First-principles data

| Compound | Space group | Functional | Colour CIELAB (L*) | Colour CIELAB (a*) | Colour CIELAB (b*) | Colour CIELAB (C*) |
|---|---|---|---|---|---|---|
| Li4TaO5 | I4/m | r2SCAN | 26 | 14 | -6 | 16 |
| PtAu5 | Cmmm | r2SCAN | 82 | 1 | 5 | 5 |
| LaRhAs | I41md | r2SCAN | 76 | 2 | 9 | 10 |
| NaTlN | C2/m | r2SCAN | 83 | 2 | 1 | 2 |
| K4Ag3Br10 | I4/mmm | r2SCAN+rVV10 | 37 | 7 | 35 | 36 |
| Hf6As2S | C2/m | r2SCAN | 76 | 0.00 | 2 | 2 |
| AgBi2F11 | Ibam | r2SCAN | 49 | -3 | -7 | 8 |
| Ag2Ga3 | Fdd2 | r2SCAN | 90 | -1 | 1 | 1 |
| LiPd5Tl2 | I4/mmm | r2SCAN | 83 | 2 | 4 | 4 |
| Cu5Ag2 | C2/m | r2SCAN | 86 | 2 | 9 | 9 |
| ScGa3 | R-3m | r2SCAN | 86 | -1 | 1 | 1 |
| Hf2NiN | Cmcm | r2SCAN | 77 | 4 | -1 | 4 |
| Y3Mg3IrPtCu | P-6 | r2SCAN | 81 | 1 | 3 | 3 |
| La2Zn2Ge | C2/m | r2SCAN | 81 | -3 | 3 | 4 |
| MgNb2Ru3 | P4/mmm | r2SCAN | 80 | 0.00 | -1 | 1 |
| CaB2C2 | P4/mbm | r2SCAN | 59 | 1 | 5 | 5 |
| Y4Ni3Ir | Pmm2 | r2SCAN | 81 | 1 | 2 | 2 |
| Sr2Pt3AuGe4 | P-4m2 | r2SCAN | 81 | 3 | 6 | 7 |
| La2Y3Ru2 | C2/m | r2SCAN | 79 | -1 | 1 | 1 |
| La2Bi2O7 | Fd-3m | r2SCAN | 51 | -12 | 3 | 12 |
| Mg2In2Ga15 | R-3m | r2SCAN | 93 | 0.00 | 0.00 | 0.00 |
| La2Pt6GaB | I4mm | r2SCAN | 79 | 2 | 2 | 2 |
| BaMgZn2Al | I4mm | r2SCAN | 83 | 6 | 8 | 10 |
| Y3Ir2PdSn3 | P-62m | r2SCAN | 74 | 1 | 3 | 4 |
| HfBeB | P-6m2 | r2SCAN | 81 | -7 | 35 | 36 |
| LaPtCuAl2 | P4/nmm | r2SCAN | 80 | 4 | 8 | 9 |